Computed values

In4Zn2Sr3 [C2/m] by DFT-r2SCAN => shortest Zn–In bond length 2.72 Å, shortest Sr–Zn bond length 3.41 Å, shortest Sr–In bond length 3.42 Å
Sr2K2TeO6 [C2/m] by DFT-r2SCAN => shortest Te–O bond length 1.95 Å, shortest Sr–O bond length 2.48 Å, shortest K–O bond length 2.70 Å
SnAl2Te [I-42d] by r2SCAN+rVV10 => shortest Al–Sn bond length 2.63 Å, shortest Al–Te bond length 2.75 Å
Rh3Sc [I4/mmm] by DFT-r2SCAN => shortest Sc–Rh bond length 2.71 Å, distance between nearest rhodium atoms 2.74 Å
C14H10Cl2O2 [P-1] by r2SCAN+rVV10 => shortest H–O bond length 0.98 Å, shortest C–H bond length 1.08 Å, distance between nearest carbon atoms 1.39 Å, shortest C–Cl bond length 1.74 Å
In6PtCa [P4/mmm] by DFT-r2SCAN => distance between nearest indium atoms 2.75 Å, shortest Pt–In bond length 2.78 Å, shortest Ca–In bond length 3.51 Å
Ca10Ge6F [I-42m] by DFT-r2SCAN => shortest Ca–F bond length 2.34 Å, distance between nearest germanium atoms 2.56 Å, shortest Ca–Ge bond length 3.04 Å
NaTl3Se2O6 [P-3m1] by DFT-r2SCAN => shortest Se–O bond length 1.70 Å, shortest Na–O bond length 2.43 Å, shortest Tl–O bond length 2.89 Å